{"compound": "Li₃Ca₂RuO₆", "space_group": "C2/m, monoclinic", "method": "DFT-HSE06", "computed direct band gap [eV]": 3.08}
{"compound": "LiTaN₂", "space_group": "C2/c, monoclinic", "method": "DFT-r2SCAN", "computed direct band gap [eV]": 1.15, "computed band gap including spin-orbit coupling [eV]": 1.11}